Calculated properties

Compound & Symmetry & Method & r²SCAN+U emission energy E_em of Mn²⁺ [eV] \\
\hline
PbMgI4 & No. 10 & r²SCAN+U, scaled to measurement & 1.83 \\